{"formula": "orthorhombic Al4AuPtY2", "sg": "#38", "xc": "r²SCAN", "interband ε2 at 0.5 eV": 21, "interband ε2 at 0.75 eV": 17, "interband ε2 at 1 eV": 18, "interband ε2 at 1.25 eV": 24, "interband ε2 at 1.5 eV": 27, "interband ε2 at 2 eV": 25}
{"formula": "rhombohedral PbLiSeI", "sg": "#160", "xc": "r²SCAN+rVV10", "V/N [Å^3/atom]": 28.3}
{"formula": "rhombohedral Be2BO3F", "sg": "#167", "case": "free carriers (electrons)", "xc": "r²SCAN + SOC", "peak thermoelectric power factor per relaxation time at 600 K [×10¹⁰ W/(m K² s)]": 9.4, "peak thermoelectric power factor per relaxation time at 900 K [×10¹⁰ W/(m K² s)]": 17}
{"formula": "orthorhombic GaLaSrGe", "sg": "#38", "xc": "r²SCAN", "remark": "metallic, and in good metals electrons carry most of the heat", "ratio of bulk to shear moduli (K/G)": 1.50, "longitudinal elastic wave velocity (vl) [km/s]": 4.12, "transverse wave speed cT [km/s]": 2.45, "Debye sound velocity vD [km/s]": 2.71, "Debye temp. [K]": 264, "κ_min [W/m·K]": 0.54}
{"formula": "(113) tetragonal Al6NbZr surface", "sg": "#123", "xc": "r²SCAN+rVV10", "work function Φ [eV]": 4.01}
{"formula": "monoclinic Nb5Sb2Te2", "sg": "#12", "xc": "r²SCAN+rVV10", "bulk modulus B0 [GPa]": 103}
{"formula": "AuBiS", "sg": "P1", "case": "on the lattice of CuBiS", "xc": "r²SCAN", "⟨dNN⟩ [Å]": 2.425, "average distance from the Au site to its 3 nearest neighbors [Å]": 2.583}
{"formula": "orthorhombic GaLiCs2P2", "sg": "#72", "xc": "r²SCAN+rVV10", "valence band DOS mass [m₀]": 2.5, "effective density of states in the valence band at 300 K [cm⁻³]": 9.8e+19, "valence-band separation Ev1 − Ev2 [eV]": 0.10}
{"formula": "orthorhombic P4ON6", "sg": "#58", "case": "Li_i, μi fixed by the host's decomposition phases", "xc": "r²SCAN with HSE06 band edges", "remark": "further charges may be stable", "defect formation enthalpy with the Fermi energy at midgap [eV]": 1.52}
{"formula": "GdPd2Ag", "sg": "P4/mmm", "case": "(211) surface", "xc": "r²SCAN", "surface formation energy [J/m²]": 1.25}
{"formula": "P21/c MoO2(10-1) on P42/mnm Bi2MgO6(101)", "xc": "r²SCAN+rVV10", "remark": "this method failed a lab check: work of separation", "interfacial work of separation [J/m²]": 3.45}
{"formula": "YB12(110) on a Lu2Sn2O7(110) substrate", "xc": "r²SCAN+rVV10", "shortest interfacial contact distance [Å]": 1.38, "interface dipole barrier [eV]": -0.83}
{"formula": "hexagonal aluminum diboride (AlB2)", "sg": "#191", "case": "+3% axial strain in the [11-20] direction", "xc": "SevenNet-0 (machine-learned potential)", "V/N [Å^3/atom]": 8.7}
{"formula": "hcp erbium", "expt.": "shear modulus 29.6 GPa (hcp), Young's modulus 73.4 GPa (hcp), Poisson's ratio 0.237 (hcp, 300 K), C11 83.67 GPa (hcp, 300 K), C12 29.4 GPa (hexagonal, single crystal, 298 K), C13 22.22 GPa (hcp, 300 K)", "xc": "vdW-DF2", "polycrystalline shear modulus G [GPa]": 27.4, "orientation-averaged Young's modulus [GPa]": 68.3, "orientation-averaged Poisson's ratio": 0.246, "elastic stiffness constant C11 [GPa]": 81.1, "elastic stiffness constant C12 [GPa]": 26.8, "elastic stiffness constant C13 [GPa]": 25.2}
{"formula": "GaB2P2Sb", "sg": "P3m1", "xc": "GGA-PBEsol", "enthalpy of formation [eV/atom]": 0.04}
{"formula": "monoclinic Pt2As", "sg": "#12", "xc": "r²SCAN", "shortest Pt–As bond length [Å]": 2.45}